DFT (r2SCAN) run on monoclinic PtAgSr2O6 (P21/c) finished: rms vibrational amplitude of silver along a single axis at T = 0 K = 0.036 Å, rms vibrational amplitude of strontium along a single axis at T = 0 K = 0.042 Å, rms vibrational amplitude of platinum along a single axis at T = 0 K = 0.028 Å, rms vibrational amplitude of oxygen along a single axis at T = 0 K = 0.062 Å
r2SCAN+rVV10 run on tetragonal ordered InSb0.5As0.5 (P-4m2) finished: rms vibrational amplitude of indium along a single axis at T = 0 K = 0.043 Å, rms vibrational amplitude of antimony along a single axis at T = 0 K = 0.040 Å, rms vibrational amplitude of arsenic along a single axis at T = 0 K = 0.044 Å
DFT (r2SCAN) run on orthorhombic Cu2GeS3 (Cmc21) finished: rms vibrational amplitude of copper along a single axis at T = 0 K = 0.052 Å, rms vibrational amplitude of germanium along a single axis at T = 0 K = 0.041 Å, rms vibrational amplitude of sulfur along a single axis at T = 0 K = 0.050 Å
DFT (r2SCAN) run on cubic Co5LiS8 (F-43m) finished: rms vibrational amplitude of lithium along a single axis at T = 0 K = 0.082 Å, rms vibrational amplitude of cobalt along a single axis at T = 0 K = 0.040 Å, rms vibrational amplitude of sulfur along a single axis at T = 0 K = 0.047 Å
r2SCAN+U run on trigonal MoSrSbO6 (P-31c) finished: rms vibrational amplitude of strontium along a single axis at T = 0 K = 0.044 Å, rms vibrational amplitude of molybdenum along a single axis at T = 0 K = 0.035 Å, rms vibrational amplitude of antimony along a single axis at T = 0 K = 0.033 Å, rms vibrational amplitude of oxygen along a single axis at T = 0 K = 0.058 Å
r2SCAN+rVV10 run on rhombohedral Ge5Te6 (R-3m) finished: rms vibrational amplitude of germanium along a single axis at T = 0 K = 0.050 Å, rms vibrational amplitude of tellurium along a single axis at T = 0 K = 0.040 Å
DFT (r2SCAN) run on tetragonal Al3Fe (P42/mnm) finished: rms vibrational amplitude of iron along a single axis at T = 0 K = 0.036 Å, rms vibrational amplitude of aluminum along a single axis at T = 0 K = 0.052 Å
r2SCAN+U run on tetragonal CrAlNiO4 (P4122) finished: rms vibrational amplitude of nickel along a single axis at T = 0 K = 0.037 Å, rms vibrational amplitude of aluminum along a single axis at T = 0 K = 0.041 Å, rms vibrational amplitude of chromium along a single axis at T = 0 K = 0.035 Å, rms vibrational amplitude of oxygen along a single axis at T = 0 K = 0.050 Å
DFT (r2SCAN) run on northupite (Na3MgC2O6Cl) finished: rms vibrational amplitude of sodium along a single axis at T = 0 K = 0.068 Å, rms vibrational amplitude of magnesium along a single axis at T = 0 K = 0.052 Å, rms vibrational amplitude of carbon along a single axis at T = 0 K = 0.051 Å, rms vibrational amplitude of oxygen along a single axis at T = 0 K = 0.062 Å, rms vibrational amplitude of chlorine along a single axis at T = 0 K = 0.067 Å
r2SCAN+rVV10 run on OsF6 (Pnma) finished: rms vibrational amplitude of osmium along a single axis at T = 0 K = 0.038 Å, rms vibrational amplitude of fluorine along a single axis at T = 0 K = 0.073 Å
DFT (r2SCAN) run on orthorhombic TmNaGeO4 (Pnma) finished: rms vibrational amplitude of sodium along a single axis at T = 0 K = 0.063 Å, rms vibrational amplitude of thulium along a single axis at T = 0 K = 0.030 Å, rms vibrational amplitude of germanium along a single axis at T = 0 K = 0.035 Å, rms vibrational amplitude of oxygen along a single axis at T = 0 K = 0.057 Å
r2SCAN+U run on MgNiSiO4 (Pnma) finished: rms vibrational amplitude of magnesium along a single axis at T = 0 K = 0.049 Å, rms vibrational amplitude of nickel along a single axis at T = 0 K = 0.039 Å, rms vibrational amplitude of silicon along a single axis at T = 0 K = 0.040 Å, rms vibrational amplitude of oxygen along a single axis at T = 0 K = 0.052 Å